Simulation summary

PBEsol predicts that Ta3Mo5 (Im-3m, cubic) has a cell volume of 256.9 Å³ and a number of formula units Z of 2.
MACE-MPA-0 (machine-learned potential) predicts that Ta2Co3Au2 (R-3m, rhombohedral) has a cell volume (hexagonal axes) of 319.7 Å³ and a number of formula units Z of 3.
PBE+U gives La4AgCrO8 (Cmmm, orthorhombic) a cell volume of 420.6 Å³, a number of atoms in the cell of 28 and a volume per atom of 15.02 Å³.
HISS predicts that Cu4Zn2SiGeS8 (Pm, monoclinic) has a cell volume of 294.5 Å³ and a number of formula units Z of 1.
rVV10 gives CH4 (C2/c, monoclinic) a cell volume (Z = 4) of 173.7 Å³.
PBE gives GdAsTe (P-62m, hexagonal) a cell volume (9 atoms) of 235.1 Å³.
HSE06 gives MgCdO2 (Pmc2_1, orthorhombic) a cell volume (8 atoms) of 111.1 Å³.
r²SCAN predicts that MgTi2N (P-3m1, trigonal) has a cell volume (8 atoms) of 116.5 Å³.
rVV10 predicts that TiSSe (P-3m1, trigonal) has a cell volume (Z = 2) of 125.8 Å³ and a volume per atom of 20.96 Å³.
rVV10 predicts that NbSeSI2 (P-1, triclinic) has a cell volume (10 atoms) of 300.0 Å³.
TM predicts that GeHfO3 (Pm-3m, cubic) has a cell volume of 67.31 Å³, a number of formula units Z of 1 and a volume per atom of 13.46 Å³.
PBEsol gives B3 HfN a cell volume of 114.8 Å³ and a number of atoms in the cell of 8.
r²SCAN gives orthorhombic NiGe (Pnma, orthorhombic) a cell volume of 106.3 Å³, a number of formula units Z of 4 and a volume per atom of 13.29 Å³.
r²SCAN gives Pd2Ga (Pnma, orthorhombic) a cell volume (12 atoms) of 175.2 Å³ and a volume per atom of 14.60 Å³.
vdW-DF3-opt2 predicts that NaYbS2 (R-3m, rhombohedral) has a cell volume (hexagonal axes) of 260.8 Å³ and a number of formula units Z of 3.
MACE-MPA-0 (machine-learned potential) predicts that Cd2WMoN4 (P-6m2, hexagonal) has a cell volume of 92.82 Å³, a number of formula units Z of 1 and a volume per atom of 11.60 Å³.